vdW-DF3-opt1 run on Au2WTaZr4 [P4/mmm], 1 + 1 superlattice (remark: doubtful: it includes the strain energy of another functional's geometry) finished: enthalpy of formation = -0.28 eV/atom